{"compound": "orthorhombic Cd4OS3 (010) surface", "space_group": "Pmn21", "system": "outermost layer Cd, subsurface S", "method": "r2SCAN", "tensile surface stress τ averaged over in-plane directions [N/m]": -0.7}
{"compound": "tetragonal InAlN2", "space_group": "I-42d", "system": "Ni dopant on an In site", "method": "HSE06", "(0/−) defect level above the top of the valence band [eV]": 1.56, "(0/−) defect level below the bottom of the conduction band [eV]": 0.98}
{"compound": "InCr4S8", "space_group": "F-43m", "method": "r2SCAN", "net magnetization [Bohr magnetons per atom]": 0.85}
{"compound": "tetragonal ZnGa2SiAs4", "space_group": "I-42m", "system": "-1% equibiaxial strain in (100)", "method": "OFR2", "average volume per atom [Å3/atom]": 21.6}
{"compound": "tetragonal K5AuO2Te", "space_group": "P4/mmm", "method": "r2SCAN+rVV10", "energy above hull (E_hull) [meV/atom]": 0.0, "atomisation energy per atom [eV atom⁻¹]": 3.06, "density [g cm⁻³]": 3.50, "formation energy per atom including spin-orbit coupling [eV atom⁻¹]": -1.211}
{"compound": "monoclinic NaGeS2", "space_group": "P2/m", "method": "r2SCAN", "E_f [eV atom⁻¹]": -0.82}
{"compound": "rhombohedral Y8AsTe3S3", "space_group": "R-3m", "method": "r2SCAN+rVV10", "Fermi-level density of states [per eV per atom]": 0.34}
{"compound": "tetragonal LaRuGa", "space_group": "P4/nmm", "method": "r2SCAN", "principal EFG component Vzz at the La site [×10²¹ V/m²]": -3.54, "asymmetry parameter of the electric field gradient at La": 0.00, "modulus of the lanthanum nuclear quadrupole coupling e²Qq/h [MHz]": 17.7, "highest La NQR frequency [MHz]": 3.78, "principal EFG component Vzz at the Ru site [×10²¹ V/m²]": 11.4, "asymmetry parameter of the electric field gradient at Ru": 0.00}
{"compound": "ZrZn2 on 3C-SiC(001)", "method": "r2SCAN with HSE06 band edges", "remark": "this method failed its lab check", "Schottky barrier Φn [eV]": 0.59, "Schottky barrier Φp [eV]": 1.63}
{"compound": "tetragonal MnRh4Zn2Ge", "space_group": "P4/mmm", "method": "r2SCAN", "C11 [GPa]": 327, "C12 [GPa]": 113, "C13 [GPa]": 156, "C33 [GPa]": 275, "C44 [GPa]": 104, "C66 [GPa]": 66.1}
{"compound": "Sn3O4", "space_group": "P21/c", "system": "holes", "method": "HSE06 + SOC", "Seebeck coefficient S at T = 600 K and doping concentration 1e+18 cm⁻³ [μV K⁻¹]": 731, "Seebeck coefficient S at T = 600 K and doping concentration 1e+19 cm⁻³ [μV K⁻¹]": 532, "Seebeck coefficient S at T = 600 K and doping concentration 1e+20 cm⁻³ [μV K⁻¹]": 334, "Seebeck coefficient S at T = 600 K and doping concentration 1e+21 cm⁻³ [μV K⁻¹]": 140}
{"compound": "rhombohedral Ta2W3Mo2", "space_group": "R-3m", "method": "r2SCAN", "CIELAB lightness": 80, "CIELAB red-green coordinate a*": 1, "CIELAB b* (+ yellow, − blue)": 3, "C* value in CIELAB color space": 3}
{"compound": "NbPt", "space_group": "P4/mmm", "method": "r2SCAN", "resistivity–mean free path product in the basal plane [10⁻¹⁶ Ω m²]": 8.122, "c-axis resistivity–mean free path product [10⁻¹⁶ Ω m²]": 9.221}
{"compound": "ε-Fe2N-type V2C", "method": "PBEsol", "K0 [GPa]": 266}
{"compound": "CeHfO2N", "space_group": "Pna21", "method": "r2SCAN", "density [g cm⁻³]": 8.85, "energy above the lowest-energy combination of other phases [meV/atom]": 33, "atomisation energy per atom [eV atom⁻¹]": 7.23}
{"compound": "monoclinic Li4VI6F", "space_group": "Cm", "method": "r2SCAN+U+rVV10", "energy offset ΔE to the next same-spin valence band [eV]": 0.02}